hafnium zirconium nitride (HfZr₂N₄) in Fd3̄m by DFT (r2SCAN) -> formation energy per atom -1.8 eV atom⁻¹
intermetallic Sc₂Ni₃Rh in R3̄m by DFT (r2SCAN) -> elastic constant C11 250 GPa, elastic constant C12 130 GPa, elastic constant C13 114 GPa, elastic constant C33 263 GPa, elastic constant C44 61.4 GPa, elastic constant C14 16.1 GPa
yttrium nickel indium silicide (Y₂Ni₄InSi₃) in P4̄m2 by DFT (r2SCAN) (remark: metallic, and in good metals electrons carry most of the heat) -> bulk modulus divided by modulus of rigidity 2.26, longitudinal wave velocity 5.81 km s⁻¹, shear sound velocity 3.06 km s⁻¹, mean sound speed 3.42 km s⁻¹, Debye temperature TD 407 K, κL,min 1.1 W/m·K
Ag2GaSbS4 in Pmn21, at 300 K by DFT (r2SCAN) -> phonon frequency at 50% of cumulative κ_lat (grain size 100 nm) 28 cm-1, phonon frequency at 90% of cumulative κ_lat (grain size 100 nm) 139 cm-1
lead europium iodide (PbEu₃I₈) in P3m1 by r2SCAN+rVV10 -> average net Bader charge per Pb atom 1.01 e, average net Bader charge per Eu atom 1.46 e, average net Bader charge per I atom -0.67 e
intermetallic Ti₂CoPd in P4/mmm by DFT (r2SCAN) -> ρλ figure of merit along the worst transport axis 24.1 ×10⁻¹⁶ Ω m²
C₁₈H₁₀Br₂Cl₄N₂ in P2₁/c by r2SCAN+rVV10 -> theoretical electronic band gap 2.7 eV
Mn₄As₆S₃ in R3m by DFT (r2SCAN) -> Vzz at the S nucleus -2.05 ×10²¹ V/m², sulfur electric field gradient (EFG) asymmetry parameter 0.75, S quadrupolar coupling constant CQ (absolute value) 3.45 MHz, highest S NQR frequency 1.88 MHz
SiAsTe₃ in R3̄, Hᵢ by hybrid DFT (HSE06) -> charge-state transition level (1+/1-) referenced to the VBM 0.25 eV, charge-state transition level (1+/1-) under the CBM 0.77 eV
WSe₃ (tungsten triselenide) in Im3̄, (001) in-plane biaxial strain of -2% by DFT (r2SCAN) -> density 8.057 g/cm3, average distance from each atom to its closest neighbor 2.464 Å, shortest center-to-vertex distance in the W coordination polyhedron 2.457 Å, longest W bond length in the first coordination shell 2.484 Å, strain component in the direction normal to (001) 0.850 %
C₁₀H₁₅Cl in P1̄ by r2SCAN+rVV10 -> energy above the hull (EAH) 52 meV per atom, energy of cohesion 4.53 eV atom⁻¹, density 1.38 g/cm3
intermetallic La₃Ag₂Ga₃ in Cmcm by DFT (r2SCAN) -> absorption cross section per unit volume of a small sphere in water from 400 to 700 nm 21 μm²/μm³, absorption cross section per unit volume of a small sphere in water from 700 to 1350 nm 6.0 μm²/μm³
anatase titanium dioxide, interstitial Au (Auᵢ) diffusion, charge state +3 by DFT (r2SCAN) -> migration barrier for 3D diffusion 1.78 eV
intermetallic VPtGa in P6̄2m by optB86b-vdW+SOC -> N(E) within ~0.2 eV of EF 0.990 states/eV per atom, max. atomic spin moment ms 0.519 μ_B, maximum magnitude of the site-projected orbital moment 0.037 μ_B
IrCuGe₂₄Si₃₂P₆ in P1 by hybrid DFT (HSE06) -> theoretical electronic band gap 0.3 eV
Cd(0001)/SnO2-terminated BaSnO₃(001) by r2SCAN+rVV10 (remark: this method failed a lab check: a work of adhesion's change between two substrates) -> separation work 0.96 J/m2, adhesion energy Wad (capped at twice the metal's surface energy) 0.92 J/m2, equilibrium contact angle 0 deg